Mg11Cd4BeTe16 [I-42m], (101) surface / DFT (r2SCAN) / surface energy 0.3 J/m²
beta-Ga2O3 [C2/m, monoclinic] / hybrid DFT (HSE06) / theoretical least direct gap 4.17 eV / density 5.91 g/cm³ / energy above competing phases -315 meV/atom; vs experimental value: smallest direct gap 4.9 eV (β, ARPES), density 5.88 g/cm³ (β, X-ray density)